First-principles data

Task: estimate the PBE0 result for Ba9SrTi10O30 [P4].
Answer: unit-cell volume (50 atoms) 639.5 Å³

Task: estimate the r²SCAN result for CaMg4Ge3 [P4/mmm].
Answer: unit cell volume 174.6 Å³ and number of formula units Z 1

Q: What does GGA-PBEsol give for SnSi4C3Ge2 [P3m1]?
A: The unit cell volume is 153.2 Å³ and the number of formula units Z is 1.

Task: estimate the BEEF-vdW result for α-Cs3Sb2Cl9 [P321].
Answer: cell volume (14 atoms) 512.4 Å³

Q: What does GGA-PBEsol give for Pt11Ge6 [P-4m2]?
A: The unit cell volume is 289.5 Å³ and the number of formula units Z is 1.

Q: What does r²SCAN give for MgPt2Be [P4/mmm]?
A: The cell volume V is 53.56 Å³, the number of formula units Z is 1 and the volume per atom is 13.39 Å³.

Task: estimate the GGA-PBEsol result for ordered Sn0.75Si0.25O2 [P2/m].
Answer: unit cell volume 132.4 Å³, number of atoms in the cell 12 and volume per atom 11.03 Å³

Task: estimate the SCAN result for BiVO4 [Cmcm].
Answer: cell volume 383.0 Å³ and number of atoms in the cell 24

Q: What does GGA-PBEsol give for SrCuOTe [Cmcm]?
A: The unit-cell volume is 356.5 Å³ and the number of formula units Z is 4.

Task: estimate the revTPSS result for Co2PdPtCu4 [P4mm].
Answer: unit cell volume 96.65 Å³, number of formula units Z 1 and volume per atom 12.08 Å³

Task: estimate the PET-OMat-S (machine-learned potential) result for Cd4SSeTe2 [Pmm2].
Answer: unit cell volume 256.0 Å³ and number of formula units Z 1

Task: estimate the HSE result for FeCoPt6 [Fm-3m].
Answer: cell volume V 470.2 Å³ and number of formula units Z 4

Task: estimate the r²SCAN result for Bi3Al5O12 [Ia-3d].
Answer: volume of the conventional unit cell 1846 Å³, number of formula units Z 8 and volume per atom 11.54 Å³

Q: What does MACE-MPA-0 (machine-learned potential) give for InN [R3m]?
A: The unit-cell volume (hexagonal axes, 30 atoms) is 486.1 Å³ and the volume per atom is 16.20 Å³.

Q: What does r²SCAN+D4 give for Ge3Te4 [R-3m]?
A: The cell volume V (hexagonal axes, Z = 3) is 575.6 Å³ and the volume per atom is 27.41 Å³.

Q: What does r²SCAN give for BaAgPO4 [P21/c]?
A: The cell volume V (28 atoms) is 421.1 Å³.

Q: What does PBE+U give for BaErFe4O7 [P1]?
A: The unit-cell volume (Z = 1) is 185.8 Å³.

Task: estimate the r²SCAN+rVV10 result for MgC2 [P42/mnm].
Answer: volume of the unit cell (6 atoms) 75.84 Å³

Task: estimate the GGA-PBE result for NaLi2 [Fd-3m].
Answer: volume of the unit cell (24 atoms) 631.9 Å³

Task: estimate the revPBE0 result for ordered Zn0.5Cd0.5S0.25Se0.25Te0.5 [Fmm2].
Answer: unit-cell volume (32 atoms) 912.0 Å³ and volume per atom 28.50 Å³

Q: What does HSE06+D3 give for KDP-type NH6AsO4?
A: The volume of the unit cell (Z = 4) is 443.0 Å³.

Task: estimate the MACE-MPA-0+D3(BJ) (machine-learned potential) result for La2NbAsO8 [I-4m2].
Answer: unit cell volume 381.9 Å³ and number of atoms in the cell 24

Task: estimate the GGA-PBEsol result for Sc4ZnSeS2 [P2/m].
Answer: conventional cell volume 146.2 Å³ and number of formula units Z 1

Q: What does r²SCAN give for Ti2AgC [Pmmn]?
A: The volume of the unit cell (Z = 2) is 112.2 Å³.